Calculated properties

Ra₂Ca₂Sb₂O (space group I4/mmm) was studied in r2SCAN+rVV10, where its mean Bader atomic volume of radium equals 34.4 Å3, its mean Bader atomic volume of calcium equals 14.2 Å3, its mean Bader atomic volume of antimony equals 52.6 Å3 and its mean Bader atomic volume of oxygen equals 18.0 Å3.

Li₁₁FeW₇O₂₈ (space group Cm) was studied in r2SCAN+U, where its formation energy equals -2.29 eV per atom.

Y₆ZnIn (space group I4/mmm) was studied in r²SCAN, where its largest spin magnetic moment in an atom-centered sphere equals 0.39 μB.

Within r2SCAN + SOC, K₂TcBr₅Cl (space group I4mm) is found to have a MAE density of 0.30 MJ/m³ and a MCA energy of 0.50 meV per magnetic atom.

The (010) face of InAl₃As₃Sb (space group Cm) (8.3 Å slab) was studied in mBEEF, where its VBM depth below vacuum equals 5.62 eV.

RbTaN2 (space group I-42d) was studied in r²SCAN, where its shear modulus μ equals 20 GPa and its Young's modulus (Y) equals 55 GPa.

Within r2SCAN+rVV10, K2Ce2PuS6 (space group C2/m) (remark: One compound that might be among its lowest competing phases, CePu2S5 (structure by analogy, space group Pna2_1, with 32 atoms in its primitive cell), went uncalculated, so the energy above the hull may be too low) is found to have an E_above_hull of 32 meV per atom.

Within r2SCAN+rVV10, C₂₂H₂₂CoN₄O₆ (space group P1̄) is found to have an electron effective mass at 3° from [101] of 2.9 mₑ and an electron effective mass at 19° from [101̄] of 31 mₑ.

Within r²SCAN, the (112̄0) face of BaPdWO₆ (space group P312) (O termination above O) is found to have a γ_surf of 1.02 J/m^2.

The (110) face of Dy₂Au₂In (space group P4/mbm) (Dy termination above 2 In) was studied in r²SCAN, where its work function equals 3.57 eV.

RbLi2Br2Cl (space group Cmcm) was studied in HSE06, where its calculated direct band gap equals 5.87 eV and its calculated fundamental gap including spin–orbit effects equals 5.73 eV.

Within r²SCAN, Sr₂PtCu₃Sn₄ (space group P4̄m2) is found to have a minimum Cu–Sn interatomic distance of 2.60 Å, a minimum Pt–Sn interatomic distance of 2.65 Å and a minimum Sr–Pt interatomic distance of 3.45 Å.